{"formula": "AgGa(SeO4)2", "sg": "C2/m", "xc": "r2SCAN", "electron effective mass along b [m_e]": 0.34, "electron mass 3° off the a-axis [m_e]": 0.47, "electron effective mass at 3° from the normal to the ab plane [m_e]": 0.52}